At the r2SCAN meta-GGA level, stannite Cu$_2$CoGeSe$_4$ shows a field gradient Vzz (Se) of 28.9 ×10²¹ V/m² and a field gradient's asymmetry (Se) of 0.20.
According to CCSD(T) embedded in RPA+, Ag interstitial migration in bixbyite Y$_2$O$_3$ (singly positive) (remark: this method missed its lab check) has a migration barrier (in all three dimensions) of 0.53 eV.
At the DFT (PBEsol) level, CsKH$_2$Cl$_4$ [I422] (cell parameters taken from CsKH$_2$Br$_4$) shows an electron effective mass of 0.46 m_e.
According to r2SCAN meta-GGA, α-WB [I41/amd] (+3% uniaxial strain along [100]) has a lattice constant c of 16.76 Å, a density of 15.39 g/cm³, a mean distance to the nearest neighbour of 2.117 Å, a shortest distance from W to its first shell of neighbours of 2.328 Å, a longest distance from W to its first shell of neighbours of 2.461 Å and a mean transverse strain of -0.837 %. Experiment gives unstrained WB (I41/amd) a density of 15.2 g/cm³ (298 K). Experiment gives unstrained WB (α-MoB type, tetragonal, I41/amd) a = 3.115, c = 16.92 Å.